DFT results

Ag5BiO4(010) slab in P21/c, no. 14, top layer half a layer of Ag, then O, from the bulk band edges by r2SCAN => CBM depth below vacuum 3.02 eV
C3H8Cl5N2NaO2Os in P-1, (001) surface, ending in H over C, H, half a plane of C, half a plane of H, half a plane of C, N, N and H, from the bulk band edges by HSE06 => CBM depth below vacuum 3.18 eV
CaAsO3(001) slab in P-1, no. 2, top layer O (out of AsO2), then AsO (out of AsO2) and As, from the bulk band edges by HSE06 => CBM depth below vacuum 3.14 eV
Li2SrGeS4(101) slab in I-42m, no. 121, top layer half a layer of Sr, then S, from the bulk band edges by HSE06 => CBM depth below vacuum 1.94 eV
Cs3TaO4 in I-42m, (100) surface, 12.2 Å film by HSE12s => CBM depth below vacuum 1.31 eV
CaIn2HfO6(01-12) slab in R3, no. 146, top layer O, then O and 2 In, from the bulk band edges by HSE06 => CBM depth below vacuum 3.01 eV
SrV2O6 (strontium metavanadate) in Pnma, no. 62, (001) slab, top layer O, then O and VO, from the bulk band edges by HSE06 => CBM depth below vacuum 3.94 eV
Sr-åkermanite (Sr2MgSi2O7) in P-421m, (100) surface, ending in O over Sr, from the bulk band edges by HSE06 => CBM depth below vacuum 1.84 eV
SrCaMn2O6(110) slab in Pmc21, no. 26, top layer O, then half a layer of Mn and O, from the bulk band edges by HSE06 => CBM depth below vacuum 4.50 eV
LiAsO3 (lithium metaarsenate) in C2/c, no. 15, (110) slab, top layer O, then Li, from the bulk band edges by HSE06 => CBM depth below vacuum 4.12 eV
WMoTe3Se, two-dimensional crystal by PBE0@PBE (remark: doubtful) => CBM depth below vacuum 3.09 eV
Mg4TeSe2S in P-4m2, (100) surface, ending in Mg2Se2 over Mg2TeS, from the bulk band edges by r²SCAN+rVV10 => CBM depth below vacuum 3.20 eV